With r²SCAN+D3(BJ), we obtain for Cu2O4SnZn [P4mm] a volume of the unit cell (Z = 1) of 112.4 Å³.
With PET-OMat-S (machine-learned potential), we obtain for NbPd2Zr3 [P4/mmm] a volume of the unit cell of 115.9 Å³ and a number of formula units Z of 1.
With SevenNet-0 (machine-learned potential), we obtain for Sr2NbSnO6 [I4/m] a volume of the unit cell (Z = 2) of 276.7 Å³.
Calculations on BaCrN3 [Cmcm] with r²SCAN yield a volume of the unit cell (20 atoms) of 304.4 Å³.
Calculations on Ni3Pt11 [P2/m] with r²SCAN yield a volume of the unit cell of 203.8 Å³ and a number of atoms in the cell of 14.
Calculations on HgHo2O4 [C2/m] with r²SCAN yield a volume of the unit cell of 406.6 Å³, a number of formula units Z of 4 and a volume per atom of 14.52 Å³.
Calculations on paulmooreite (As2O5Pb2) with r²SCAN yield a volume of the unit cell of 639.4 Å³, a number of formula units Z of 4 and a volume per atom of 17.76 Å³.
Calculations on BaN3Th2 [P-3m1] with PBE yield a volume of the unit cell of 115.1 Å³, a number of formula units Z of 1 and a volume per atom of 19.19 Å³.